First-principles data

trigonal Rb₆OTe₂ (P3̄m1) by r2SCAN+rVV10 -> ⟨V_Bader⟩(Rb) 29.7 Å^3, ⟨V_Bader⟩(O) 20.8 Å^3, ⟨V_Bader⟩(Te) 62.0 Å^3
tetragonal K₂VBr₂Cl₄ (I4/m) by r2SCAN+U+rVV10 -> valence-band hole effective mass within the ab plane 3.8 m_0, mh* (∥ c) 2.4 m_0
BaTa2S6 (C2/m) by PET-OMat-S (machine-learned potential) -> V/N 28 Å3/atom
LaB2O4Cl (P-1), at 300 K by r²SCAN -> phonon frequency below which 50% of the heat is carried 113 1/cm, phonon frequency below which 90% of the heat is carried 784 1/cm
NaCl-type terbium phosphide by r²SCAN -> average net Bader charge per Tb atom 1.76 e, average net Bader charge per P atom -1.76 e
trigonal K₃I₂Br (P3̄m1) by r2SCAN+rVV10 -> distance to the convex hull 5 meV atom⁻¹, cohesive energy 2.98 eV per atom, volumetric mass density 3.11 g/cm3, ΔEf with SOC -1.773 eV per atom
orthorhombic CaBi₂O₅ (Pbca) by r²SCAN -> static dielectric constant 17
tetragonal Ru₃As₂ (P4̄m2) by r2SCAN+rVV10 -> formation energy from the elements 0.1 eV per atom